Calculated properties

W3In in Pm-3n by DFT (r2SCAN) -> E_form 0.39 eV/atom
Sr4SnSe5 in No. 79 by r2SCAN+rVV10 shifted to the HSE06 gap -> theoretical E_onset − Eg 0.05 eV, optical absorption edge at 10 μm⁻¹ (direct transitions only) 2.53 eV, direct contribution to the absorption coefficient at 589 nm 0.00 per μm, theoretical maximum power conversion efficiency of a 0.5 μm thick solar cell from direct absorption 11.7 %
CuMg2GaSe4 in No. 121, mobile electrons by r2SCAN + SOC -> largest ratio of power factor to scattering time at room temperature with a thermopower of at least 100 μV/K in magnitude 1.6 ×10¹⁰ W/(m K² s), largest ratio of power factor to scattering time at 600 K with a thermopower of at least 100 μV/K in magnitude 4.5 ×10¹⁰ W/(m K² s), largest ratio of power factor to scattering time at 900 K with a thermopower of at least 100 μV/K in magnitude 17 ×10¹⁰ W/(m K² s)
PtCuAl3 in No. 11 by DFT (r2SCAN) -> rigidity modulus 57.7 GPa, Young's modulus 151 GPa, lateral contraction ratio ν 0.31, density ρ 7.36 g/cm3, bulk modulus 128 GPa, universal anisotropic index 0.43
Sc2Al2GaN5 in No. 166 by DFT-PBEsol -> lowest q = 0 optical phonon frequency ν_opt (minus sign if imaginary) 113.3 1/cm, average high-frequency dielectric constant 7.839, long-wavelength index of refraction (isotropic average) 2.800, birefringence Δn (ne − no) -0.061
CaZnIn4, slab model of the (110) surface, ~13 Å thick, indexed on the ordered crystal's axes, outermost Ca replaced by Li by hybrid DFT (HSE06) -> theoretical electronic band gap 0.00 eV
Zr2Co3Ga in No. 194 by DFT (r2SCAN) -> electronic density of states at the Fermi level N(EF) 0.49 per eV per atom
stannite Cu2HgSnS4, -2.4% uniaxial deformation along [100], cell otherwise fixed by DFT-PBEsol -> lowest q = 0 optical phonon frequency ν_opt (minus sign if imaginary) 41.50 1/cm
C13H13N5O in No. 2 by r2SCAN+rVV10 -> energy above the hull (EAH) 190 meV atom⁻¹, cohesive energy per atom 5.01 eV/atom, density ρ 1.53 g/cm3
Pmn21 WTe2(001) on Immm V3B4(112) by r2SCAN+rVV10 -> work of separation per unit area 0.769 J/m2, minimum interfacial distance 2.67 Å, Φ(WTe2) − Φ(V3B4) -0.208 eV
Mg7NbO6(O2)5 in No. 146 by DFT (r2SCAN) -> K0 131 GPa
FeSi64 in No. 215 by DFT (r2SCAN) -> one-dimensional r.m.s. amplitude of vibration of iron atoms at 298 K 0.088 Å, one-dimensional r.m.s. amplitude of vibration of silicon atoms at 298 K 0.076 Å
LaAuS2 in No. 7 by r2SCAN+rVV10 -> K0 37 GPa
zinc blende gallium(III) antimonide, interstitial Pt (Pt_i) diffusion, charge state 0 by DFT (r2SCAN) -> energy barrier for migration in three dimensions 0.54 eV
GaNi2Al in No. 225 by LDA (VWN) -> density of states within about 0.2 eV of the Fermi energy 0.422 states/eV per atom, average vF 7.227 10⁵ m/s
NiCu4Au3 in No. 139 by DFT (r2SCAN) -> plasma energy 6.36 eV, Fermi velocity vF (rms) 8.42 ×10⁵ m/s, ρ0λ product 10.4 ×10⁻¹⁶ Ω m², lowest plasma frequency ωp 6.21 eV, ħω_p (max) 6.66 eV, figure of merit ρλ along the optimal transport axis 9.66 ×10⁻¹⁶ Ω m²
rubidium thulium double tungstate in No. 15 by hybrid DFT (HSE06) (remark: 4f moments left out) -> magnetization M 0.00 Bohr magnetons per atom
CoIn2 in No. 70, external pressure of 10 GPa by mBEEF -> theoretical electronic band gap 0.00 eV
sphene (calcium titanosilicate) in No. 15, La_Ca center, at the allowed chemical potentials that minimize its formation energy by r2SCAN with HSE06 band edges (remark: further charges may be stable) -> charge-state +1 formation energy (EF at the VB maximum) -4.00 eV, charge-state 0 formation energy (EF at the VB maximum) -0.07 eV
L12 ScRh3(100)/chalcopyrite CuInTe2(001) junction by r2SCAN+rVV10 (remark: this method failed a lab check: work of separation) -> work of separation per unit area 2.79 J/m2
BiMgIO6 in No. 149 by hybrid DFT (HSE06) -> theoretical Eg (direct) 3.08 eV, theoretical E_gap with SO coupling 2.47 eV, theoretical minimum direct band gap with spin-orbit coupling 2.49 eV
HfMoP in P-62m by DFT (r2SCAN) -> magnitude of CQ(Mo) 2.15 MHz, Mo NQR frequency ν_NQR (highest line) 0.633 MHz
HgTeCl in No. 2, 2D sheet, 4L by r2SCAN+D3(BJ) -> cleavage energy 0.41 J/m2
Tl2CaP4O12 in No. 82 by DFT (r2SCAN) -> energy above the hull (EAH) 0.0 meV atom⁻¹, cohesive energy per atom 5.17 eV/atom, density ρ 4.51 g/cm3, SOC-corrected formation energy -2.317 eV/atom
Cs2MoF5 in No. 123, +0.75% (001) biaxial strain by PET-OMat-S (machine-learned potential) (remark: not the ground state; without LO-TO splitting) -> highest Γ-point phonon frequency 503 1/cm
La2Co3Ge in No. 166, at the lattice parameters of La2Rh3Ge by DFT (r2SCAN) -> mean nearest-neighbour distance 2.692 Å, average of the 12 shortest interatomic distances from the Co site 2.969 Å
FeNi4Pt in No. 65 by DFT (r2SCAN) -> unscreened Drude ħω_p 5.98 eV, smallest principal Drude plasma energy ħω_p 5.83 eV, −Re(ε)/Im(ε) at a wavelength of 633 nm 0.39, solar energy absorption of an opaque layer 30 %, visible light transmittance of a 10 nm film 16 %, hyperbolic window width 0.00 eV
KNaFeSi4O10 in P-1, (010) surface, ending in O (out of 3 O) over Si, 2 O (out of 3 O) and KO2 by r2SCAN+U -> outward relaxation of surface O atoms relative to the slab center -0.03 Å
Ni3GeS in No. 26 by DFT (r2SCAN) -> Ni 3d partial density of states at the Fermi level per eV per Ni atom 0.53, Ge 4s partial density of states at the Fermi level per eV per Ge atom 0.044, Ge 4p partial density of states at the Fermi level per eV per Ge atom 0.27, S 3p partial density of states at the Fermi level per eV per S atom 0.41
Y5Zn2Bi in No. 140 by DFT (r2SCAN) -> nearest-neighbour Y–Zn distance 3.01 Å, nearest-neighbour Y–Bi distance 3.24 Å
Al4NP2Sb in P-4m2, +1.6% biaxial strain in the (110) plane by hybrid DFT (HSE06) -> lowest q = 0 optical phonon frequency ν_opt (minus sign if imaginary) 71.67 1/cm
Ba5Ta4O15 in P-3m1, Ta vacancy, site 2d at 1/3 2/3 0.9 by r2SCAN with HSE06 band edges (remark: further charges may be stable) -> zero-phonon line for electron capture in charge state 0 3.09 eV